Computed values

SnGeP4 (space group Pbam) was studied in DFT-r2SCAN, where its volume of the conventional unit cell equals 584.4 Å³ and its number of formula units Z equals 4. Within PET-OMat-S (machine-learned potential), CSi2 (space group P3m1) is found to have a volume of the conventional unit cell (Z = 2) of 77.34 Å³.